Simulation summary

1. ZnBe₄Te₄Se (space group R3m): HSE06 hybrid DFT volume of the unit cell (hexagonal axes) 675.6 Å³, number of atoms in the cell 30, volume per atom 22.52 Å³
2. K₂NiTiSe₄ (space group C2/c): r2SCAN+rVV10 volume of the unit cell 904.0 Å³, number of atoms in the cell 32, volume per atom 28.25 Å³
3. Cu₂GeTe₃ (space group Imm2): HSE06 hybrid DFT volume of the unit cell 324.9 Å³, number of atoms in the cell 12
4. CuAl4 (space group I4/mmm): DFT-LDA volume of the unit cell 144.8 Å³, number of atoms in the cell 10
5. Ba₃NF₃ (space group P2₁/m): r2SCAN meta-GGA volume of the unit cell (14 atoms) 319.2 Å³
6. TaNb (space group Pm-3m): PET-OMAD-S (machine-learned potential) volume of the unit cell 35.21 Å³, number of formula units Z 1
7. Zn₂PbBi (space group Pm): GGA-PBE volume of the unit cell 97.78 Å³, number of formula units Z 1, volume per atom 24.44 Å³
8. TaNbS (space group P4mm): HSE06+D3(BJ) volume of the unit cell 94.69 Å³, number of atoms in the cell 6, volume per atom 15.78 Å³
9. Au5Se (space group P-62m): r2SCAN meta-GGA volume of the unit cell (6 atoms) 108.9 Å³
10. Er₃Cu₃Sb₄ (space group I-43d): r2SCAN meta-GGA volume of the unit cell 856.4 Å³, number of formula units Z 4
11. CrFeCoSn (space group F-43m): GGA-PBEsol (remark: doubtful) volume of the unit cell (Z = 4) 209.6 Å³
12. C7H5BrO2 (space group P21): HSE06+D3 volume of the unit cell (Z = 2) 339.1 Å³, volume per atom 11.30 Å³